Computed values

- TmPtSb (F-43m): hybrid DFT (HSE06) (remark: 4f levels left out) calculated least direct gap 0.61 eV
- Ga$_{2}$Te$_{2}$S (Cc): hybrid DFT (HSE06) calculated least direct gap 1.08 eV, calculated band gap with spin-orbit coupling 1.03 eV, calculated least direct gap with spin-orbit coupling 1.03 eV
- C$_{13}$H$_{11}$ClN$_{2}$O$_{2}$ (P-1): hybrid DFT (HSE06) calculated least direct gap 4.24 eV, calculated band gap with spin-orbit coupling 4.20 eV
- Pb$_{6}$Se$_{5}$S (C2/m): hybrid DFT (HSE06) calculated least direct gap 0.73 eV, calculated band gap with spin-orbit coupling 0.17 eV, calculated least direct gap with spin-orbit coupling 0.17 eV
- CsLu2F7 (Cmmm): hybrid DFT (HSE06) calculated least direct gap 8.81 eV, calculated band gap with spin-orbit coupling 8.73 eV, calculated least direct gap with spin-orbit coupling 8.73 eV
- ZnInCl$_{3}$ (P1): hybrid DFT (HSE06) calculated least direct gap 3.98 eV, calculated band gap with spin-orbit coupling 3.89 eV
- Rb$_{2}$ZnSnTe$_{4}$ (I-42m): hybrid DFT (HSE06) calculated least direct gap 1.81 eV, calculated band gap with spin-orbit coupling 1.19 eV, calculated least direct gap with spin-orbit coupling 1.80 eV
- Rb3Pm2ErS6 (C2/m): hybrid DFT (HSE06) (remark: 4f levels left out) calculated least direct gap 3.50 eV
- TlCuOsBr$_{6}$ (P312): hybrid DFT (HSE06) calculated least direct gap 0.65 eV
- PdB$_{2}$S$_{4}$O$_{16}$ (P-1): hybrid DFT (HSE06) calculated least direct gap 3.67 eV, calculated band gap with spin-orbit coupling 3.64 eV
- SrPtS2 (Cmcm): hybrid DFT (HSE06) calculated least direct gap 1.45 eV
- CuP2 (P21/c): LAK calculated least direct gap 1.27 eV